Calculated properties

r2SCAN+rVV10 shifted to the HSE06 gap run on C4H9NOS2 (space group P-1) finished: onset of direct absorption at 1 per μm = 5.74 eV, theoretical onset above band gap = 0.07 eV, onset of direct absorption at 10 per μm = 6.16 eV, direct absorption at 589 nm = 0.00 per μm, efficiency of an ideal solar cell 0.5 μm thick by direct absorption = 0.0 %